Simulation summary

Crystal & Symmetry & System & Functional & Remark & Result \\
\hline
Li2 Sr1 Zn4 & I4/mmm, tetragonal & - & r2SCAN & - & V/N 18.6 Å³/atom \\
Al1 O6 Ti2 V1 & P1, triclinic & - & r²SCAN+U & - & electron effective mass 8.50 m0 \\
Ag2 Ba1 In6 & P4/mmm, tetragonal & - & r2SCAN & metallic, and in good metals electrons carry most of the heat & Pugh's ductility index (B/G) 3.28; v_l 3.01 km/s; transverse sound velocity 1.40 km/s; v_m 1.58 km/s; Debye temperature 157 K; κ_ph,min 0.36 W/mK \\
Au2 Mg8 Pd1 & C2/m, monoclinic & - & r2SCAN & - & density of states at the Fermi energy 0.32 per eV per atom \\
N8 Na4 Np1 Pa3 & R-3m, rhombohedral & - & r²SCAN shifted to the HSE06 gap & - & calculated absorption threshold measured from the band-gap energy 0.20 eV; threshold energy for direct absorption of 10 per micrometer 3.39 eV; α_dir(589 nm) 0.00 per μm; ideal solar conversion efficiency of a 0.5 micron thick PV cell without phonon-assisted absorption 10.9 % \\
Lu1 Pt2 Si2 & I4/mmm, tetragonal & - & HSE06 & - & density of states N(E) averaged over approximately E_F ± 0.2 eV 0.419 states/eV per atom \\
Cu1 Ni3 Pd2 Sn2 & Pm, monoclinic & - & vdW-DF-cx & - & density of states N(E) averaged over approximately E_F ± 0.2 eV 0.528 states/eV per atom \\
ordered In0.8Al0.2As0.6Sb0.4 & R3m, rhombohedral & under biaxial strain of +1.5% in the (0001) plane & r2SCAN & without LO-TO splitting & maximum zone-center phonon frequency (no LO-TO splitting) 315 cm-1 \\
MgZrN2 & I41/amd & (110) surface, 4.7 Å film & mTASK & - & VBM depth below vacuum 2.78 eV \\
CsRb2Br3 & P-3m1 & - & r2SCAN & without LO-TO splitting & maximum zone-center phonon frequency (no LO-TO splitting) 107 cm-1 \\
SrPtTe & I41md & - & SCAN+rVV10 & - & V/N 26.0 Å³/atom \\
Pa1 Rb4 Sc3 Se8 & R-3m, rhombohedral & - & r²SCAN+rVV10 & - & 4p-projected electron count per Rb site in the occupied bands 6.0; rubidium 4p band centre (filled states only, Fermi level at zero) -12.86 eV; 3d-projected electron count per Sc site in the occupied bands 1.6; 6d-projected electron count per Pa site in the occupied bands 2.5; 5f-projected electron count per Pa site in the occupied bands 1.9; protactinium 5f band centre (filled states only, Fermi level at zero) -1.45 eV \\
Cu(NO3)2 & P-1 & - & r²SCAN+rVV10 & - & isochoric specific heat capacity (298 K) 0.728 J/(g K) \\
PdSn(BO3)2 & P-1 & - & r2SCAN & - & V_zz(Sn) -16.7 ×10²¹ V/m²; η_Q(Sn) 0.27; V_zz(B) 2.68 ×10²¹ V/m²; η_Q(B) 0.21; magnitude of C_Q(B) 2.63 MHz; highest B NQR frequency 1.33 MHz \\
changchengite (BiIrS) & - & - & r2SCAN & - & NLO coefficient d_powder 83.7 pm/V; largest nonlinear optical coefficient d with fundamental and second harmonic polarised in the same direction 114 pm/V; real part of the refractive index 4.404; Miller's delta 0.013 pm/V \\
TiAs & P-6m2 & -1% biaxial strain in the (0001) plane & TPSS & - & net spin moment 0.40 Bohr magnetons per atom \\
Bi2 Sc1 & I4/mmm, tetragonal & - & r²SCAN+rVV10 & - & G 26.6 GPa; Young modulus 64.4 GPa; negative ratio of transverse to axial strain 0.21; ρ_calc 9.24 g/cm3; K 32.1 GPa; universal anisotropy index A^U 0.87 \\
Cs2 Cu3 Se4 & Fmmm, orthorhombic & - & r2SCAN & - & compression modulus 20 GPa \\
ordered LaRh2Ge0.5Si1.5 & P-4m2, tetragonal & - & r2SCAN & metallic, and in good metals electrons carry most of the heat & Pugh's ductility index (B/G) 2.57; v_l 5.36 km/s; transverse sound velocity 2.71 km/s; v_m 3.04 km/s; Debye temperature 347 K; κ_ph,min 0.88 W/mK \\
Fe1 Mg1 O14 P4 V1 & P1, triclinic & - & r²SCAN+U & - & rms vibrational amplitude of O in the a direction at 298 K 0.098 angstrom; u_rms(O) along b at 298 K 0.099 angstrom; 298 K rms displacement ⟨u_c²⟩^(1/2) of oxygen atoms 0.095 angstrom \\
La4 O4 S1 Se2 & Amm2, orthorhombic & holes & r²SCAN + spin-orbit coupling & - & S at carrier concentration 1e+18 cm⁻³ and T = 300 K 566 uV/K; S at carrier concentration 1e+19 cm⁻³ and T = 300 K 370 uV/K; S at carrier concentration 1e+20 cm⁻³ and T = 300 K 196 uV/K; S at carrier concentration 1e+21 cm⁻³ and T = 300 K 117 uV/K \\
C22H24Cl2Cu2F2N4O12 & P-1 & - & HSE06 & - & calculated band gap 3.15 eV \\
Pb7 Se8 Sn1 & Fm-3m, cubic & - & SOGGA & - & compression modulus 55 GPa \\
Ba2NbF8 & Pnma & - & r2SCAN & - & E_form -3.89 eV/atom \\
LaPt3Si & P4mm & - & r2SCAN & - & E_form -1.18 eV/atom \\
Ag1 Sc1 Se2 & P-3m1, trigonal & point defect F_Se, at the defect's most favorable μ limit & r²SCAN with HSE06 band edges & - & formation energy at the VBM for charge state +1 0.74 eV; formation energy at the VBM for charge state 0 2.07 eV; formation energy at the VBM for charge state -1 3.04 eV \\
Al1 Ga2 Sr2 & C2/m, monoclinic & - & r2SCAN & - & interband ε_2 at 3 eV 13; interband ε_2 at 5 eV 4.4 \\
Co3 Ni3 V2 & Pmmm, orthorhombic & - & r2SCAN & - & V/N 10.9 Å³/atom \\
Mg1 Te2 Tl2 & Ibam, orthorhombic & - & r²SCAN shifted to the HSE06 gap + spin-orbit coupling & - & calculated absorption threshold measured from the band-gap energy 0.06 eV; threshold energy for direct absorption of 10 per micrometer 1.88 eV; α_dir(589 nm) 14 per μm; ideal solar conversion efficiency of a 0.5 micron thick PV cell without phonon-assisted absorption 29.6 % \\
Mg1 Pt9 Zn2 & P4/mmm, tetragonal & - & r2SCAN & - & wavelength of the reflectance dip 630 nm; reflectance at the dip 63 % \\
ilmenite-type AgSbO3(0001) & - & - & r2SCAN & - & VBM depth below vacuum 5.60 eV \\
BaIn2ThTe4 & P2/m & - & r²SCAN+rVV10 & - & ΔE_hull 106 meV atom⁻¹; crystal binding energy relative to isolated atoms 4.07 eV/atom; ρ_calc 6.08 g/cm3; DFT+SOC formation energy -1.075 eV/atom \\